Calculated properties

HSE06 predicts that Mg2TeSe (R-3m) has a theoretical lowest direct bandgap of 2.10 eV, a theoretical SOC-corrected band gap of 0.86 eV and a theoretical lowest direct bandgap including spin-orbit interaction of 1.85 eV.

Experiment gives BaAl2Si2O8 (phase not stated) a formation enthalpy of -4222.1 kJ/mol (298 K). r2SCAN gives monoclinic celsian barium aluminosilicate a formation energy from the elements of -3.3 eV per atom.

When GeSb4Te7 (P-3m1) is measured, the formation enthalpy is -135.32 kJ/mol (layered tetradymite-like, 298 K, silver-saturated, extrapolated from 455-505 K, EMF of galvanic cells). r2SCAN+D4 predicts that hexagonal GST-147 has a formation energy from the elements of -0.1 eV per atom.

r2SCAN+rVV10 predicts that R-3m Y2C(0001) on P63mc AlN(0001)A has a smallest cross-interface atomic separation of 2.25 Å and an interfacial dipole of -1.06 eV.

r2SCAN gives Mg$_{2}$FeCuGa$_{4}$ (#38) (remark: metallic, and in good metals electrons carry most of the heat) a K/G of 2.28, a v$_{l}$ of 4.77 km s⁻¹, a transverse sound velocity of 2.51 km s⁻¹, an average sound velocity of 2.80 km s⁻¹, a θ$_{D}$ of 331 K and an amorphous limit of the lattice thermal conductivity of 0.86 W/m-K.

r2SCAN gives Ag$_{2}$Mg$_{3}$F$_{8}$ (#12) (T = 300 K) a median v$_{g}$ of heat-carrying phonons along the κ$_{max}$ direction of 1.7 km s⁻¹ and a median relaxation time τ of the heat carriers in the direction of maximum thermal conductivity of 3.2 ps.

r2SCAN predicts that VNiRuGa (#216) has a real part of the relative permittivity at 633 nm of 15 and an imaginary part of the dielectric function at 633 nm of 24.

r2SCAN+rVV10 predicts that CsTcHCl$_{6}$ (#8) has an average Bader volume per Cs atom of 37.0 Å3, an average Bader volume per Tc atom of 12.4 Å3, an average Bader volume per H atom of 2.5 Å3 and an average Bader volume per Cl atom of 30.1 Å3.

When PbZrO3 (Pbam) is measured, the density is 8.3 g/cm³. r2SCAN gives PbZrO3 (Pnma) a formation energy relative to the convex hull of 46 meV per atom, an energy of cohesion of 6.10 eV per atom, a density of 8.15 g/cm^3 and a ΔH$_{f}$ (incl. SOC) of -2.633 eV per atom.

r2SCAN gives Ca2OsH6 (Fm-3m) (at 300 K) a cubic anharmonicity of the forces at classical thermal amplitudes as a percentage of the harmonic term of 18 and a 100 × κ$_{C}$/(κ$_{P}$ + κ$_{C}$) of 2.

r2SCAN+rVV10 predicts that a (0001)-oriented surface of CaNi (#166) has a γ$_{surf}$ of 0.5 J m⁻².

r2SCAN predicts that Er3CuAl3Ge2 (P-62m) has an intraband plasma energy at the r2SCAN level of 3.64 eV, a 300 K resistivity of 8-nm-wide square nanowires calculated with the r²SCAN functional of 49.5 μΩ cm, an electrical resistivity due to phonon scattering at 77 K, calculated with Ziman's formula and the r2SCAN functional of 5.14 μΩ cm, a r2SCAN Drude scattering time τ at 300 K of 10.7 fs, a r2SCAN phonon-limited TCR at 300 K of 0.368 % per K and a ρ$_{max}$/ρ$_{min}$ over crystal directions in r2SCAN of 1.34.

r2SCAN+rVV10 shifted to the HSE06 gap predicts that LiPuI3 (P21/m) has a theoretical excess of the optical onset over the energy gap of 0.00 eV, a direct absorption onset at α = 10 μm⁻¹ of 0.53 eV, a direct contribution to the absorption coefficient at 589 nm of 5.9 per μm and a theoretical maximum power conversion efficiency of a 0.5 μm thick solar cell from direct absorption of 13.3 %.

r2SCAN gives half-Heusler NbCoSn a per-atom electron population of the occupied Sn(5p) states of 3.0 and a band center ε_5p − E$_{VBM}$ of occupied Sn states of -2.56 eV.

r2SCAN gives SrPd2F11 (I4/mcm) a slope of ln(magnetic moment) vs. ln(volume) of 0.00 and a B of 47.7 GPa.

r2SCAN+rVV10 gives ScUS$_{4}$ (#12) an unsigned on-site spin magnetic moment (U, w/ SOC) of 1.07 μ_B.

r2SCAN predicts that lithium orthotantalate (Li$_{3}$TaO$_{4}$) (#13) has an energy spacing of the two uppermost valence bands of 0.03 eV.

DD-RSH-CAM predicts that a P-on-Cd antisite (P$_\text{Cd}$) in chalcopyrite cadmium germanium phosphide (#122) has an E(2+/+) - E$_{VBM}$ of 0.19 eV, an E$_{CBM}$ - E(2+/+) of 1.52 eV, an E(+/0) - E$_{VBM}$ of 0.95 eV, an E$_{CBM}$ - E(+/0) of 0.75 eV, an E(0/−) - E$_{VBM}$ of 1.16 eV and an E$_{CBM}$ - E(0/−) of 0.54 eV.

r2SCAN gives Pd$_{8}$CuSi$_{2}$ (#12) an avg. Im ε$_{inter}$ for λ from 800 to 2500 nm of 37.

r2SCAN gives MgPdSn$_{3}$ (#12) a C$_{44}$ of 28.7 GPa, a C$_{55}$ of 26.3 GPa, a C$_{66}$ of 10.4 GPa, a C$_{15}$ of 4.0 GPa, a C$_{25}$ of -4.8 GPa and a C$_{35}$ of 1.2 GPa.

r2SCAN+rVV10 predicts that RbDyS$_{2}$ (#166) has a maximum phonon frequency of 297 cm^-1, a frequency of the uppermost LO branch as q → 0 of 297 cm^-1, a phonon band centre of 160 cm^-1, a first-moment Debye temperature of 307 K, a largest phonon band gap of 31 cm^-1 and a zero-point energy of 29.7 meV per atom.

r2SCAN+rVV10 predicts that PbSrNBr (#160) has a volume per atom of 24 Å³ per atom.

r2SCAN+SOC gives electron transport in LaTa$_{3}$O$_{9}$ (#11) a highest power factor normalised by the relaxation time at 300 K of 9.3 ×10¹⁰ W/(m K² s), a highest power factor normalised by the relaxation time at 600 K of 22 ×10¹⁰ W/(m K² s) and a highest power factor normalised by the relaxation time at 900 K of 34 ×10¹⁰ W/(m K² s).

r2SCAN+SOC predicts that p-type transport in C$_{14}$H$_{8}$Ag$_{2}$N$_{8}$ (#2) has a Seebeck coefficient at 900 K and a carrier concentration of 1e+18 cm⁻³ of 781 μV K⁻¹, a Seebeck coefficient at 900 K and a carrier concentration of 1e+19 cm⁻³ of 582 μV K⁻¹, a Seebeck coefficient at 900 K and a carrier concentration of 1e+20 cm⁻³ of 384 μV K⁻¹ and a Seebeck coefficient at 900 K and a carrier concentration of 1e+21 cm⁻³ of 182 μV K⁻¹.